Computed values

Q: What does r2SCAN+U+rVV10 give for monoclinic Cl6 K3 Mo1 (P2₁/c)?
A: The ∂Eg/∂p is 30.4 meV/GPa, the calculated band-gap deformation potential dE_g/d ln V is -0.68 eV, the calculated direct-gap volume deformation potential aV is -0.78 eV, the logarithmic volume derivative of the magnetic moment is 0.04 and the bulk modulus B is 22.4 GPa.

Q: What does r2SCAN+D3(BJ)-ATM give for orthorhombic Cs1 Ga1 Hg2 Se4 (I222)?
A: The lowest zone-center optical phonon frequency (negative if imaginary) is 19.81 cm-1, the average high-frequency dielectric constant is 5.465 and the n_avg (long-wavelength limit, mean over directions) is 2.338.

Q: What does r2SCAN give for tetracalcium phosphate (Ca₄O(PO₄)₂)?
A: The 3p orbital population per P atom (occupied states) is 1.0, the band center ε_3p − E_VBM of occupied P states is -5.34 eV, the 2p orbital population per O atom (occupied states) is 5.2 and the band center ε_2p − E_VBM of occupied O states is -2.74 eV.

Task: estimate the r2SCAN+rVV10 result for amorphous Sb37Te55Se8 (remark: a learned potential made the glass).
Answer: dens. 5.82 g cm⁻³

Task: estimate the r2SCAN result for LaMnTi2O6 (Pmn21).
Answer: E_form -3.13 eV per atom

Q: What does r2SCAN+rVV10 give for monoclinic Ag1 Hf1 Rb1 Se3 (P2₁/m)?
A: The volume is 26.5 Å3/atom.

Q: What does r2SCAN give for orthorhombic Ni2 Si1 (Pnma)?
A: The reflectivity (450 nm) is 46 %, the reflectivity (550 nm) is 51 %, the reflectivity (633 nm) is 54 % and the reflectivity (650 nm) is 54 %.

Task: estimate the HSE06 + spin-orbit coupling result for hole carriers in orthorhombic Ge1 Se2 Sr1 (Pmc2₁).
Answer: thermoelectric power at 600 K and a carrier density of 1e+18 cm⁻³ 596 uV/K, thermoelectric power at 600 K and a carrier density of 1e+19 cm⁻³ 400 uV/K, thermoelectric power at 600 K and a carrier density of 1e+20 cm⁻³ 223 uV/K and thermoelectric power at 600 K and a carrier density of 1e+21 cm⁻³ 100 uV/K

Task: estimate the r2SCAN result for BaAl3Ge2 (C2/m).
Answer: free-carrier plasma energy without interband screening 2.17 eV, minimum unscreened ħω_p over polarizations 1.34 eV, energy of the lowest-lying plasmon 12.58 eV, absorptance averaged over the solar spectrum in the opaque limit 48 %, daylight transmittance of a 10 nm film 17 % and hyperbolic bandwidth 0.00 eV

Q: What does r2SCAN give for Tm2In (P63/mmc)?
A: The interband contribution to ε2 at 0.5 eV is 24, the interband contribution to ε2 at 0.75 eV is 17, the interband contribution to ε2 at 1 eV is 23, the interband contribution to ε2 at 1.25 eV is 32, the interband contribution to ε2 at 1.5 eV is 31 and the interband contribution to ε2 at 2 eV is 15.

Task: estimate the r2SCAN+U result for triclinic Ca1 Mn1 O7 P2 (P1̄).
Answer: shear modulus of elasticity 39.7 GPa, elastic modulus 100 GPa, ν 0.26, mass per unit volume 3.43 g cm⁻³, bulk modulus B 61.2 GPa and universal anisotropy factor AU 1.8

Q: What does r2SCAN+rVV10 give for a-Hf₀.₆₅Ta₀.₂₅Zr₀.₁O₂.₁₂₅ (remark: a learned potential made the glass)?
A: The dens. is 8.80 g cm⁻³.